Simulation summary

Crystal; Space group; Theory; Result
Sr3Zn4; Cmcm, orthorhombic; DFT (r2SCAN); maximum ρλ over the transport axes 61.7 ×10⁻¹⁶ Ω m²
YMg2Pd; Cmcm; DFT (r2SCAN); "bare intraband plasma frequency ħω_p 3.70 eV; minimum Drude plasma frequency over polarization directions 2.95 eV; lowest-energy plasmon 11.09 eV; plasmonic FOM (−Re ε/Im ε) at 633 nm 0.61; opaque-surface solar absorptance α_sol 33 %; VLT (10 nm film) 28 %"